{"compound": "hexagonal WSe2(0001)/tetragonal InGaAs2(112) [zincblende (110)] heterojunction", "method": "r2SCAN+rVV10 with HSE06 band edges", "band offset VBM(film) − VBM(substrate) [eV]": -0.198, "band offset CBM(film) − CBM(substrate) [eV]": 0.658}
{"compound": "hexagonal MoTe2(0001)/cubic ZnTe(100) heterojunction, coincidence cell 2", "method": "r2SCAN+rVV10 with HSE06 band edges", "band offset VBM(film) − VBM(substrate) [eV]": -0.509, "band offset CBM(film) − CBM(substrate) [eV]": -1.33}
{"compound": "I-42d CuAlTe2(001) on I-42d CdSnP2(100), fit 2", "method": "r2SCAN+rVV10", "remark": "not checked against measurements", "band offset VBM(film) − VBM(substrate) [eV]": 0.87, "band offset CBM(film) − CBM(substrate) [eV]": 1.60}
{"compound": "P42/mnm CoF2(100) on Pnma CaSnO3(001)", "method": "r2SCAN+rVV10 with HSE06 band edges", "band offset VBM(film) − VBM(substrate) [eV]": 1.18, "band offset CBM(film) − CBM(substrate) [eV]": 1.94}
{"compound": "orthorhombic CaMnO3(010)/monoclinic TaON(100) heterojunction", "method": "r2SCAN+rVV10 with HSE06 band edges", "band offset VBM(film) − VBM(substrate) [eV]": -0.678, "band offset CBM(film) − CBM(substrate) [eV]": -1.85}
{"compound": "cubic RbF(100)/rhombohedral RbTmS2(10-11) heterojunction", "method": "r2SCAN+rVV10 with HSE06 band edges", "remark": "4f levels left out", "band offset VBM(film) − VBM(substrate) [eV]": -2.42, "band offset CBM(film) − CBM(substrate) [eV]": 2.14}
{"compound": "tetragonal AlInP2(100) [zincblende (110)]/tetragonal InGaP2(100) [zincblende (110)] heterojunction", "method": "r2SCAN+rVV10", "remark": "not checked against measurements", "band offset VBM(film) − VBM(substrate) [eV]": -0.26, "band offset CBM(film) − CBM(substrate) [eV]": 0.16}
{"compound": "tetragonal BiOI(001)/cubic SrF2(110) heterojunction", "method": "r2SCAN+rVV10 with HSE06 band edges", "band offset VBM(film) − VBM(substrate) [eV]": 1.87, "band offset CBM(film) − CBM(substrate) [eV]": -5.19}